Simulation summary

Within r2SCAN, Ag1 Au3 Y2 Zn4 (P-4m2) is found to have an enthalpy of formation of -0.51 eV/atom. Au3 Ba2 Ga4 Si1 (P-4m2) was studied in r2SCAN, where its number of 5p electrons per barium atom in filled states equals 6.0, its EF-referenced center of mass of the occupied Ba 5p partial DOS equals -13.44 eV, its number of 5d electrons per gold atom in filled states equals 9.6, its EF-referenced center of mass of the occupied Au 5d partial DOS equals -4.93 eV, its number of 4s electrons per gallium atom in filled states equals 1.4 and its EF-referenced center of mass of the occupied Ga 4s partial DOS equals -6.09 eV. As1 Ba1 Li1 (P-6m2) was studied in r²SCAN+rVV10, where its F_vib(50 K) equals 32 meV per atom, its F_vib(100 K) equals 27 meV per atom, its F_vib(200 K) equals 6 meV per atom, its F_vib(298 K) equals -26 meV per atom, its F_vib(600 K) equals -166 meV per atom and its F_vib(1000 K) equals -411 meV per atom. Within r2SCAN, Sc3 Si1 (Pm-3m) is found to have an enthalpy of formation of -0.36 eV/atom. the Ag1 Bi3 S5 (010) surface (C2/m) (outermost layer Ag1 Bi3 S5, subsurface Ag1 Bi3 S5) was studied in r2SCAN, where its mean of the two principal surface stresses (tension positive) equals 0.1 N/m. Within r²SCAN+U, FeF4 (P21/c) is found to have a net magnetic moment μ of 0.00 μ_B/atom. Be1 Cu2 S4 Si1 (I-42m) was studied in r2SCAN, where its electron density-of-states effective mass equals 0.92 m0, its 300 K effective density of conduction-band states NC equals 2.2e+19 per cm³, its E_CB2 − E_CB1 equals 0.07 eV, its hole effective mass mh* equals 0.90 m0, its DOS effective mass m*_DOS (holes) equals 1.8 m0 and its valence band effective density of states Nv at 300 K equals 5.9e+19 per cm³. Scandium on the hafnium site in polar orthorhombic hafnium oxide (Pca21) was studied in r2SCAN, where its (0/1-) acceptor level above the valence band equals 0.07 eV.